Calculated properties

Crystal & Space group & Functional & Result \\
\hline
Ba1 F4 Ge1 & P4/nmm, #129 & r2SCAN+rVV10 & in-plane electron effective mass m*$_{ab}$ 0.50 mₑ; m$_e$* along c 12 mₑ \\
ZnNiAlO4 & C2/c & r2SCAN+U & effective mass of electrons at an angle of 4° to the crystallographic a axis 1.0 mₑ; electron m* (∥ b) 1.1 mₑ; m$_e$* at 4° from the ab-plane normal 1.2 mₑ \\
magnesium fluorosulfate & P$\bar{3}$, #147 & r2SCAN+rVV10 & in-plane electron effective mass m*$_{ab}$ 0.60 mₑ; m$_e$* along c 0.62 mₑ \\
rubidium zinc nickel fluoride Rb$_3$ZnNi$_2$F$_9$ & P$\bar{3}$m1, #164 & r2SCAN+U & in-plane electron effective mass m*$_{ab}$ 3.7 mₑ; m$_e$* along c 8.6 mₑ \\
VPO4 & Cc & r2SCAN+U & effective mass of electrons at an angle of 12° to the crystallographic a axis 5.4 mₑ; m$_e$* at 12° from the ab-plane normal 18 mₑ; electron m* (∥ b) 30 mₑ \\
ordered Hg$_{0.2}$Cd$_{0.8}$F$_2$ & R$\bar{3}$m, #166 & DFT (r2SCAN) & in-plane electron effective mass m*$_{ab}$ 0.45 mₑ; m$_e$* along c 1.5 mₑ \\
zinc manganese oxide ZnMn$_4$O$_8$ & R$\bar{3}$m, #166 & r2SCAN+U & in-plane electron effective mass m*$_{ab}$ 2.4 mₑ \\
TlMgPO$_4$·6H$_2$O & Pmn2$_1$, #31 & r2SCAN+rVV10 & m$_e$* along c 0.83 mₑ; electron effective mass m$_e$* along the a direction 1.0 mₑ; electron m* (∥ b) 1.6 mₑ \\
Fe2 Mn1 O12 P3 & C2/c, #15 & r2SCAN+U & electron m* (∥ b) 9.6 mₑ; effective mass of electrons at an angle of 3° to the crystallographic a axis 16 mₑ \\
(NH$_4$)$_2$VOF$_4$·H$_2$O & P2$_1$/c, #14 & r2SCAN+U+rVV10 & m$_e$* along c 26 mₑ \\
C$_{13}$H$_{15}$ClN$_2$O$_6$ & P2$_1$, #4 & r2SCAN+rVV10 & electron m* (∥ b) 2.2 mₑ; electron effective mass m$_e$* along the a direction 4.5 mₑ \\
sodium aluminum molybdate & C2/c, #15 & DFT (r2SCAN) & electron effective mass m$_e$* along the a direction 2.8 mₑ; electron m* (∥ b) 3.0 mₑ \\
K3 Li1 O4 Si1 & P2$_1$/c, #14 & DFT (r2SCAN) & electron m* (∥ b) 0.50 mₑ; conduction-band effective mass normal to that direction 0.51 mₑ \\
strontium bromapatite (Sr$_5$(PO$_4$)$_3$Br) & - & DFT (r2SCAN) & in-plane electron effective mass m*$_{ab}$ 0.49 mₑ; m$_e$* along c 0.41 mₑ \\
cesium strontium thorium selenide Cs$_2$SrThSe$_4$ & P2/m, #10 & r2SCAN+rVV10 & electron m* (∥ b) 0.43 mₑ; m$_e$* along [101] 0.57 mₑ; electron effective mass along an axis tilted 6 degrees from [10$\bar{1}$] 2.3 mₑ \\
Pb1 S1 Se2 Sn2 & Fmm2, #42 & r2SCAN+rVV10 & electron m* (∥ b) 0.15 mₑ; electron effective mass m$_e$* along the a direction 0.16 mₑ; m$_e$* along c 0.17 mₑ \\